Calculated properties

formula & space group & case & functional & result \\
\hline
Au3Cu7 & No. 12 & -1.2% axial strain in the [100] direction & EAM (force field) & total energy per atom referenced to zero strain 0.822 meV per atom; σ_uniaxial (tensile > 0) -1.675 GPa \\
Pd2PtAu2 & No. 166 & - & r²SCAN & total magnetic moment per atom 0.0 μB per atom \\
gallium niobate & No. 82 & substitutional molybdenum impurity at the niobium site (Mo_Nb), 1 out of 4 & r²SCAN & cell length a 6.009 Å; lattice constant c 8.215 Å; average bond length at the dopant site (4 nearest neighbors) 1.816 Å; change in cell volume per atom -1.451 % \\
Sr2AuAs2 & C2/m & - & HSE & calculated Eg 0.0 eV \\